{"compound": "CaInGe", "space_group": "C2/m", "method": "r2SCAN", "elastic stiffness constant C46 [GPa]": -10.5}